Computed values

Calculations on VW14Mo in Cmmm with r2SCAN yield a bare intraband plasma frequency ħω_p of 7.04 eV, a smallest principal value of unscreened ħω_p of 6.97 eV, an energy of the lowest-lying plasmon of 15.95 eV, an α_s (opaque sample) of 38 %, a T_lum (film thickness 10 nm) of 18 % and a spectral width of the hyperbolic regime of 0.00 eV.
Calculations on WO2Cl2 in No. 26 with r2SCAN and r2SCAN+rVV10 (remark: signs depend on the cell's orientation) yield an optical-phonon contribution to the Pockels tensor element r33 of 24.2 pm/V, an optical-phonon contribution to the Pockels tensor element r13 of 3.23 pm/V, an optical-phonon contribution to the Pockels tensor element r51 of 0.39 pm/V, an optical-phonon contribution to the Pockels tensor element r42 of 0.47 pm/V and an optical-phonon contribution to the Pockels tensor element r23 of -0.04 pm/V.
With HSE06+D3, we obtain for MgPo in No. 216 a magnetization M of 0.00 Bohr magnetons per atom.
With r2SCAN, we obtain for GdY2N3 in P-3m1 a distance to the convex hull of 3 meV atom⁻¹, a cohesive energy E_c of 6.33 eV per atom and a density ρ of 7.00 g cm⁻³.